Calculated properties

With DFT-PBEsol, we obtain for HfWN3 (space group #62) a net moment per formula unit of 0.00 μB. With r²SCANh, we obtain for BaSr3Zr4O12 (space group #123) a total magnetic moment of 0.00 μB per formula unit.